Calculated properties

Calculations on delafossite ScCuO₂ [R-3m, rhombohedral] (temperature: 300) with Boltzmann equation in r2SCAN+U yield a mean relative phonon linewidth at room temperature (r2SCAN+U) of 1.5 % and a κ_C/(κ_P + κ_C) at room temperature (r2SCAN+U phonon BTE) of 0.60 %.